First-principles data

2H-YCuO2 (P63/mmc) was studied in HSE06+BSE, where its E_b (lowest direct exciton) equals 0.842 eV and its n_BSE(589 nm) equals 2.415.
Within HSE06 with spin–orbit coupling, Li7Ge2 (Cmmm) is found to have a Seebeck tensor component S_aa at 300 K without doping of -10 μV K⁻¹, a Seebeck tensor component S_aa at 600 K without doping of -21 μV K⁻¹, a Seebeck tensor component S_aa at 900 K without doping of -29 μV K⁻¹, an undoped b-axis Seebeck coefficient at 300 K of -13 μV K⁻¹, an undoped b-axis Seebeck coefficient at 600 K of -23 μV K⁻¹ and an undoped b-axis Seebeck coefficient at 900 K of -29 μV K⁻¹.
Pd6Cu5S (Immm) was studied in r2SCAN, where its CIELAB lightness L* equals 81, its a* equals 0.00, its CIE 1976 b* coordinate equals 4 and its CIELAB chroma equals 4.
Within r2SCAN, Ba2Mg3Zn4 (Cmce) is found to have a principal component of the electric field gradient at the barium site of 2.08 ×10²¹ V/m², a (V_xx − V_yy)/V_zz at the Ba site of 0.61, a modulus of the barium nuclear quadrupole coupling e²Qq/h of 11.9 MHz and a highest Ba NQR frequency of 6.29 MHz.
Within r2SCAN, Sc10C3Bi4 (I4/mmm) is found to have a Bi 6p orbital occupancy per atom of 4.0 and a band center ε_6p − E_F of occupied Bi states of -3.63 eV.
A neutral Cu-on-Ge antisite (Cu(Ge)) in CaYCu2Ge2 (P-3m1) (24-atom cell) was studied in mBEEF, where its electronic density of states near the Fermi level (within about 0.4 eV) equals 0.420 states/eV per atom.
Within r2SCAN, Ti2CrMn5B2 (P4/mbm) is found to have a shear modulus G of 115 GPa, a Young's modulus (Y) of 268 GPa, a Poisson's ratio of 0.17, a ρ_calc of 6.51 g/cm³, an incompressibility K of 134 GPa and a universal anisotropy factor A_U of 0.44.
Ba5Ga2Sb (I4/mcm) was studied in r2SCAN, where its shear modulus G equals 13.8 GPa, its Young's modulus (Y) equals 34.6 GPa, its Poisson's ratio equals 0.25, its ρ_calc equals 4.84 g/cm³, its incompressibility K equals 23.1 GPa and its universal anisotropy factor A_U equals 0.51.
LiBe2AlSe4 (I-4) (temperature: 300) was studied in Boltzmann equation in r2SCAN, where its BTE-calculated mean phonon thermal conductivity κ_ph at 300 K using the r²SCAN functional equals 24.52 W/mK, its lattice thermal conductivity along the least conductive direction at 300 K (r2SCAN) equals 23.4 W/mK, its highest-to-lowest directional ratio of lattice thermal conductivity κ_l at 300 K obtained by solving the BTE with r2SCAN force constants equals 1.07, its mean ratio of phonon line width to phonon frequency at 300 K (DFT-BTE, r2SCAN) equals 0.59 % and its ratio of coherence conductivity κ_c to total lattice thermal conductivity κ_L at 300 K (BTE with the r2SCAN functional) equals 0.31 %.
Within PBE0, the vacancy-F pair (V(O)–F(O)) in B4 ZnO is found to have a pair binding energy (F(O)^• + V(O)^•• → (F(O)-V(O))^•••, positive = bound) of -0.82 eV and a pair binding energy (F(O)^• + V(O)^× → (F(O)-V(O))^•, positive = bound) of 0.06 eV.
Within r2SCAN, a neutral Zn vacancy in β-Zn2P2O7 (C2/m) (Zn-rich) is found to have a formation enthalpy of 6.81 eV.
Within r2SCAN, KMoO2(PO4) (Fddd) is found to have an energy above the ground-state hull of 0.0 meV/atom, a cohesion energy of 5.31 eV atom⁻¹ and a ρ_calc of 3.26 g/cm³.